First-principles data

[HSE06] Sn2InN (R-3m): unit-cell volume (hexagonal axes, Z = 3) = 248.4 Å³
[r²SCAN+rVV10] Cd2In2Se5 (R3m): unit-cell volume (hexagonal axes) = 2983 Å³, number of formula units Z = 12